DFT results

Compound  Symmetry  Method  Unscreened plasma frequency [eV]  Root mean square (RMS) electron velocity on the Fermi surface [×10⁵ m/s]  Resistivity–mean free path product (ρλ) [×10⁻¹⁶ Ω m²]  Lowest free-carrier plasma energy [eV]  ħω_p (max) [eV]  Resistivity scaling figure of merit ρλ for the best axis [×10⁻¹⁶ Ω m²]
Ag5SbSe5  #12  r²SCAN  3.14  4.77  25.1  2.31  3.93  16.3